DFT results

r²SCAN+rVV10 predicts that La$_{2}$GeAt$_{2}$ (R$\bar{3}$m) has a computed band gap E$_{g}$ of 0.57 eV.

r²SCAN+U gives Sr$_{3}$Ni$_{2}$O$_{6}$ (R$\bar{3}$c) a Curie-Weiss temperature θ$_{CW}$ of -0.78 K.

DFT-r2SCAN gives S in an interstitial position in Hf$_{3}$N (R$\bar{3}$c) an E$_{b}$ of one added S atom of 1.71 eV, a V(host + one S atom) − V(host) of 13.1 Å^3 and a Δμ$_{tot}$ of the cell upon incorporation of a single S atom of 0.00 μ_B.

r²SCAN with HSE06 band edges predicts that Eu at the Li position in Li$_{8}$N$_{2}$Te (I4$_{1}$md) (site 8b at 0 0.15 0.18) has a number of singly occupied orbitals in the +2 charge state of 6, a number of singly occupied orbitals in the +1 charge state of 7 and a number of singly occupied orbitals in the 0 charge state of 8.

r²SCAN with HSE06 band edges gives the O vacancy in rhombohedral LaGaO$_{3}$ (R$\bar{3}$c) a ZPL for capture of a valence-band hole (initial charge state +1) of 3.38 eV, a Franck-Condon shift d$_{FC}$ for capture of a hole by a center of charge +1 of 1.07 eV, an average vibrational quantum for hole capture by a center of charge +1 of 47 meV, a Huang–Rhys factor (lower bound) for hole capture in the +1 charge state of 22.5, a classical barrier for nonradiative hole capture in charge state +1 of 1.25 eV and a vertical emission energy for radiative hole capture by the +1 state of 2.31 eV.

DFT-r2SCAN predicts that Hf4Ni2S (C2/m) has a resistivity × MFP, worst axis of 29.7 ×10⁻¹⁶ Ω m².

HISS predicts that MgYPt$_{2}$ (Fm$\bar{3}$m) (remark: without LO-TO splitting) has a top zone-centre optical mode of 243 cm-1.

BLYP predicts that SrCd$_{2}$Sb$_{2}$ (P$\bar{3}$m1) has an E$_{f}$ of -0.55 eV atom⁻¹.

DFT-r2SCAN gives Ti$_{3}$Rh$_{4}$Zn (R$\bar{3}$m) a N(E$_{F}$) of 1.15 per eV per atom.

r²SCAN+rVV10 gives GaCl (C2/m) an energy above the hull (EAH) of 44 meV/atom, a cohesive energy of the solid of 3.07 eV atom⁻¹ and a mass per unit volume of 3.29 g/cm^3.

DFT-PBEsol gives Ga$_{2}$Sc$_{2}$BN$_{5}$ (Imm2) a min. optical phonon freq. at Γ (imag. as negative) of -383.8 cm-1, a relative permittivity ε$_{r}$ (electronic contribution, averaged over directions) of 6.727 and a directionally averaged long-wavelength refractive index of 2.594.

DFT-HSE06 gives GaAl$_{2}$P$_{3}$ (I$\bar{4}$m2) (+2% biaxial strain in the (001) plane) a computed E$_{g}$ (direct) of 2.322 eV.

TASK predicts that monoclinic ZnWO$_{4}$ (+2% uniaxial strain along [010], other dimensions held) has a computed E$_{g}$ (direct) of 3.895 eV.

DFT-r2SCAN predicts that K$_{2}$Na$_{3}$Pb (R$\bar{3}$m) has a wavelength of the reflectance dip of 460 nm and a reflectance R(λ$_{dip}$) of 56 %.

r²SCAN with HSE06 band edges predicts that Cr at the Zn position in Cu$_{2}$ZnGeSe$_{2}$S$_{2}$ (Pmn2$_{1}$) (remark: further charges may be stable) has a zero-phonon line (ZPL) for electron capture at q = +1 of 0.85 eV, a reorganization energy for electron capture by the q = +1 defect of 0.11 eV, an emission peak energy for radiative electron capture in charge state +1 of 0.75 eV and a full width at half maximum of the emission band at room temperature for electron capture at charge +1 of 0.18 eV.

N12 predicts that AgCa2GaTe4 (I-42m) has a computed E$_{g}$ (direct) of 1.414 eV.

r²SCAN+U gives LaUO$_{2}$Cl$_{2}$ (P4mm) (at 600 K) a lattice thermal conductivity along the a axis of 2.3 W/(m·K), a b-direction phonon thermal conductivity k$_{ph}$ of 2.3 W/(m·K) and a κ$_{lat}$ (c axis) of 0.86 W/(m·K).

DFT-r2SCAN predicts that In2GaN3 (P3m1) has an E$_{f}$ of -0.20 eV atom⁻¹.

r²SCAN+rVV10 gives RbHgTe (Imm2) a wavelength of the reflectance dip of 400 nm and a reflectance R(λ$_{dip}$) of 25 %.

r²SCAN+rVV10 gives the (0001) CdI2-type SiS$_{2}$ surface a γ$_{surf}$ of 0.15 J m-2.

DFT (LDA) predicts that TiSi3VC5 (P3m1) has a computed band gap E$_{g}$ of 0.00 eV.

r²SCAN+U predicts that FrCoO2 (Cmcm) has a volume of 23.4 Å3/atom.

DFT (LDA) predicts that AsCl$_{5}$ (P6$_{3}$/mmc) (on the lattice of SbCl5) (remark: doubtful) has a harmonic average of the effective mass of holes over crystal directions of 3.429 m_0.

DFT-r2SCAN gives MnCo$_{3}$Ga$_{2}$ (P$\bar{3}$m1) a 3d-projected electron count per Mn site in the occupied bands of 5.7, a band center ε_3d − E$_{F}$ of occupied Mn states of -2.27 eV, a 3d-projected electron count per Co site in the occupied bands of 8.0, a band center ε_3d − E$_{F}$ of occupied Co states of -1.72 eV, a 4s-projected electron count per Ga site in the occupied bands of 1.2 and a band center ε_4s − E$_{F}$ of occupied Ga states of -7.52 eV.